According to HSE06 hybrid DFT, Ca2H3I (space group P-3m1) has a computed Eg of 2.38 eV. According to HSE06 hybrid DFT, K₂LiMnCl₅ (space group Cmc2₁, no. 36) has a computed Eg of 5.35 eV. At the HSE06 hybrid DFT level, Cd₅SSeTe₃ (space group R3m, no. 160) (+3% equibiaxial strain in (0001)) shows a computed Eg of 1.09 eV. According to r2SCAN meta-GGA, MgMnBi₂S₄Cl₂ (space group C2/m, no. 12) (remark: not the ground state) has a computed Eg of 1.58 eV.